Calculated properties

* Sr2CuO2F2 in I4/mmm, no. 139: DFT-r2SCAN conventional cell volume 200.6 Å³, number of formula units Z 2, volume per atom 14.33 Å³
* MnFe2Pt3 in P2/m, no. 10: DFT-r2SCAN (remark: not the ground state) conventional cell volume (Z = 1) 85.67 Å³
* RhSn in Pnma, no. 62: DFT-r2SCAN conventional cell volume 150.0 Å³, number of formula units Z 4, volume per atom 18.75 Å³
* PbBeO2 in Pca2_1, no. 29: r2SCAN+rVV10 conventional cell volume 236.8 Å³, number of formula units Z 4